Within r²SCAN+rVV10, Rb2BaTlAs2 (rubidium barium thallium arsenide) (space group Pmc21) is found to have a volume of the unit cell (Z = 2) of 408.8 Å³.
Within DFT-r2SCAN, BiNbO4 (bismuth niobium oxide) (space group P21) is found to have a unit cell volume of 227.2 Å³ and a number of formula units Z of 2.